compound  space group  theory  remark  largest atomic magnetic moment [μB]  magnetization [T]  spin polarization ratio at the Fermi energy (absolute value) [%]  energy advantage of parallel spin alignment over the best alternative arrangement [meV per magnetic atom]
copper titanium sulfide CuTiS₂  P6₃/mmc, No. 194  r2SCAN+rVV10  the magnetic order is undecided  0.70  0.19  18  0.0